Simulation summary

the (31-1) PdAu5Cd surface (No. 8) was studied in r²SCAN, where its dissociative adsorption barrier of gas-phase H2 (r2SCAN) equals 0.21 eV, its r2SCAN H2* dissociation barrier equals 0.35 eV, its r2SCAN transition-state energy for H2 dissociation equals 0.21 eV, its molecular H2 adsorption energy (DFT, r2SCAN) equals -0.14 eV and its r²SCAN co-adsorption energy of adjacent H2 fragments equals -0.05 eV.

the (100) ThPb surface (No. 225) was studied in r²SCAN (remark: on (100), nearest to Pb), where its dissociative adsorption barrier of gas-phase H2 (r2SCAN) equals 0.39 eV, its r2SCAN H2* dissociation barrier equals 0.57 eV, its r2SCAN transition-state energy for H2 dissociation equals 0.39 eV and its r²SCAN co-adsorption energy of adjacent H2 fragments equals 0.32 eV.